DFT results

[r2SCAN] Pd₁₆S₇ (space group I4̄3m, cubic), spin-orbit: if heavy: phonon-limited resistivity at 300 K along the best direction in r2SCAN, with any correction for spin-orbit coupling = 187.32 μΩ cm, ratio of the highest to the lowest resistivity by direction in r2SCAN, with any correction for spin-orbit coupling = 1.00, phonon-limited resistivity at 77 K by Ziman's formula = 34.53 μΩ cm, rise of the phonon-limited resistivity with temperature at 300 K in r2SCAN, with any correction for spin-orbit coupling = 0.357 % per K, Drude lifetime of the electrons at 300 K in r2SCAN, with any correction for spin-orbit coupling = 7.3 fs, plasma energy in r2SCAN, with any correction for spin-orbit coupling = 1.89 eV
[r2SCAN] Pd₄Ba₃As₄ (space group Pmmm, orthorhombic): phonon-limited resistivity at 300 K along the best direction in r2SCAN, with any correction for spin-orbit coupling = 34.83 μΩ cm
[r2SCAN] NiZr₃O (space group Cmcm, orthorhombic), spin-orbit: if heavy: phonon-limited resistivity at 300 K along the best direction in r2SCAN, with any correction for spin-orbit coupling = 49.36 μΩ cm, ratio of the highest to the lowest resistivity by direction in r2SCAN, with any correction for spin-orbit coupling = 1.72, phonon-limited resistivity at 77 K by Ziman's formula in r2SCAN, with any correction for spin-orbit coupling = 10.85 μΩ cm, rise of the phonon-limited resistivity with temperature at 300 K in r2SCAN, with any correction for spin-orbit coupling = 0.364 % per K, Drude lifetime of the electrons at 300 K in r2SCAN, with any correction for spin-orbit coupling = 6.8 fs, plasma energy in r2SCAN, with any correction for spin-orbit coupling = 3.29 eV
[r2SCAN] Cu₄CaP₂ (space group P4₂/mnm, tetragonal): phonon-limited resistivity at 300 K along the best direction in r2SCAN, with any correction for spin-orbit coupling = 10.38 μΩ cm
[r2SCAN] Li3Sc5S8 (space group R-3m): phonon-limited resistivity at 300 K along the best direction in r2SCAN, with any correction for spin-orbit coupling = 28.14 μΩ cm
[r2SCAN] Sc3GeN2 (space group P63/mmc): phonon-limited resistivity at 300 K along the best direction in r2SCAN, with any correction for spin-orbit coupling = 23.23 μΩ cm